DFT results

PBEsol run on Sr2Au3AlPb4 [No. 115], at the lattice parameters of Sr2Au3AlGe4 finished: electronic density of states near the Fermi level (within about 0.2 eV) = 0.322 states/eV per atom
PBEsol run on MgAl2N [No. 194] (remark: doubtful) finished: electronic density of states near the Fermi level (within about 0.2 eV) = 0.237 states/eV per atom
MS-PBEl run on Sr2In6Ge [No. 164] finished: electronic density of states near the Fermi level (within about 0.2 eV) = 0.475 states/eV per atom
PBEsol run on In4BiSb2Se [No. 121], (100) in-plane biaxial strain of -1% finished: electronic density of states near the Fermi level (within about 0.2 eV) = 0.261 states/eV per atom, E(ε) − E(0) = 0.866 meV atom⁻¹, mean biaxial stress (tension positive) = -0.396 GPa
PBEsol run on Co2NiGa3 [No. 123], (001) in-plane biaxial strain of -1% finished: electronic density of states near the Fermi level (within about 0.2 eV) = 0.494 states/eV per atom, E(ε) − E(0) = 0.606 meV atom⁻¹, mean biaxial stress (tension positive) = -0.886 GPa
vdW-DF2 run on LaY3 [No. 187], at the lattice parameters of LaSc3 finished: electronic density of states near the Fermi level (within about 0.2 eV) = 1.649 states/eV per atom, average Fermi velocity = 2.531 10⁵ m/s
PBEsol run on Zr3NbTi2Ge4 [No. 38], (100) in-plane biaxial strain of -1.6% finished: electronic density of states near the Fermi level (within about 0.2 eV) = 0.853 states/eV per atom, E(ε) − E(0) = 7.264 meV atom⁻¹, mean biaxial stress (tension positive) = -4.175 GPa
HSE06 run on PtPdHgIn [No. 47] finished: electronic density of states near the Fermi level (within about 0.2 eV) = 0.303 states/eV per atom, average Fermi velocity = 9.419 10⁵ m/s
r2SCAN+rVV10 run on TaW3 [Immm], (010) surface, 6.7 Å film (remark: doubtful) finished: electronic density of states near the Fermi level (within about 0.2 eV) = 0.864 states/eV per atom
r2SCAN run on Ta2Si3C4Ge [No. 119], (110) in-plane biaxial strain of -3% finished: electronic density of states near the Fermi level (within about 0.2 eV) = 0.540 states/eV per atom, mean biaxial stress (tension positive) = -7.504 GPa
HSE06 run on BaMgAl [No. 139], uniaxially strained by +2% along [110], zero transverse strain finished: electronic density of states near the Fermi level (within about 0.2 eV) = 0.576 states/eV per atom, E(ε) − E(0) = 2.155 meV atom⁻¹, stress along the uniaxial loading direction (positive for tension) = 1.000 GPa
WC run on Mg2RhAl3 [No. 166], external pressure of 5 GPa finished: electronic density of states near the Fermi level (within about 0.2 eV) = 0.320 states/eV per atom
PBEsol run on In2AlAs2Sb [P-3m1], -0.5% biaxial strain in the (0001) plane finished: electronic density of states near the Fermi level (within about 0.2 eV) = 0.458 states/eV per atom, E(ε) − E(0) = 0.322 meV atom⁻¹, mean biaxial stress (tension positive) = -0.437 GPa
MS2 run on BaIrGe3 [I4mm] finished: electronic density of states near the Fermi level (within about 0.2 eV) = 0.353 states/eV per atom
PBEsol run on RuPt [P4/mmm], +2.25% shear strain between [100] and [001] finished: electronic density of states near the Fermi level (within about 0.2 eV) = 1.367 states/eV per atom, average Fermi velocity = 4.928 10⁵ m/s, E(ε) − E(0) = 4.894 meV atom⁻¹, shearing stress (τ) = 4.939 GPa
TM run on HfRuCuSi2 [No. 119], (001) in-plane biaxial strain of +1.5% finished: electronic density of states near the Fermi level (within about 0.2 eV) = 0.647 states/eV per atom, E(ε) − E(0) = 4.443 meV atom⁻¹, mean biaxial stress (tension positive) = 3.471 GPa
PBEsol run on MgAgCu2(100) slab [No. 119], film thickness 9.6 Å finished: electronic density of states near the Fermi level (within about 0.2 eV) = 0.405 states/eV per atom
PBEsol run on CsCoS2 [Immm], -1.5% biaxial strain in the (100) plane finished: electronic density of states near the Fermi level (within about 0.2 eV) = 0.700 states/eV per atom, degree of spin polarisation around EF = -33.22 %, maximum spin magnetic moment on a single atom = 0.459 μ_B, E(ε) − E(0) = 1.931 meV atom⁻¹, mean biaxial stress (tension positive) = -0.691 GPa
LDA (VWN) run on Mn2CoIn [F-43m], +3.6% biaxial strain in the (001) plane (remark: doubtful) finished: electronic density of states near the Fermi level (within about 0.2 eV) = 0.741 states/eV per atom, average Fermi velocity = 1.896 10⁵ m/s, degree of spin polarisation around EF = -4.06 %, maximum spin magnetic moment on a single atom = 3.042 μ_B
r2SCAN+rVV10 run on ScCoGa5 [No. 123] finished: electronic density of states near the Fermi level (within about 0.2 eV) = 0.266 states/eV per atom
PBEsol run on TaHf7 [No. 139] (remark: doubtful: the cells may differ in a second way, such as a distortion that only some of them made, so their differences needn't come from the stated change) finished: electronic density of states near the Fermi level (within about 0.2 eV) = 1.546 states/eV per atom
optB88-vdW run on V7Co [No. 139] finished: electronic density of states near the Fermi level (within about 0.2 eV) = 0.926 states/eV per atom
r2SCAN+rVV10 run on Mo2PtS6 [No. 164] finished: electronic density of states near the Fermi level (within about 0.2 eV) = 0.255 states/eV per atom
HISS run on TaNi5 [No. 65], (001) in-plane biaxial strain of -0.75% finished: electronic density of states near the Fermi level (within about 0.2 eV) = 0.373 states/eV per atom, E(ε) − E(0) = 1.340 meV atom⁻¹, mean biaxial stress (tension positive) = -2.506 GPa
r2SCAN run on RhCu7 [No. 225] finished: electronic density of states near the Fermi level (within about 0.2 eV) = 0.437 states/eV per atom
r2SCAN run on TiNi5 [No. 12] finished: electronic density of states near the Fermi level (within about 0.2 eV) = 1.001 states/eV per atom
HSE12s run on PdIn, (001) film, film thickness ~10 Å finished: electronic density of states near the Fermi level (within about 0.2 eV) = 0.267 states/eV per atom
PBEsol run on MgNi2Ga [P63/mmc] finished: electronic density of states near the Fermi level (within about 0.2 eV) = 0.545 states/eV per atom, shear modulus (VRH average) = 51.92 GPa, Hill Young's modulus EH = 133.5 GPa, C11 = 218.0 GPa, C12 = 100.8 GPa, C13 = 55.39 GPa
HISS run on Ag5Cu3 [No. 10], +1.6% (001) biaxial strain, out-of-plane dimension fixed finished: electronic density of states near the Fermi level (within about 0.2 eV) = 0.247 states/eV per atom
PBEsol run on MoTa2W3 [No. 35] finished: electronic density of states near the Fermi level (within about 0.2 eV) = 0.507 states/eV per atom, shear modulus (VRH average) = 109.7 GPa, Hill Young's modulus EH = 290.1 GPa, Drude ħω_p (rms average over x, y and z) = 6.493 eV, directionally averaged resistivity–mean free path product = 9.382 10⁻¹⁶ Ω m², νH = 0.322
r2SCAN run on Th2Pd2In(100) slab [No. 127], film thickness 3.9 Å finished: electronic density of states near the Fermi level (within about 0.2 eV) = 1.161 states/eV per atom
r2SCAN run on InAl2N2Sb [No. 156] finished: electronic density of states near the Fermi level (within about 0.2 eV) = 0.201 states/eV per atom